First-principles data

According to rev-vdW-DF2, ZrSn₂Se₆ (space group #162) has an energy of formation of -0.60 eV per atom. At the HSE06 level, Li₃Pu₃SnS₈ (space group #166) shows a computed least direct gap of 0.79 eV. According to r2SCAN, Na₃In₂(PO₄)₃ (space group #15) has a nearest neighbours (P–O) of 1.51 Å, a nearest neighbours (In–O) of 2.09 Å and a nearest neighbours (Na–O) of 2.37 Å. According to r2SCAN, Ga₆N₂P₃As (space group #156) (+3% biaxial strain in the (0001) plane) has a strain normal to the (0001) plane of -1.221 %.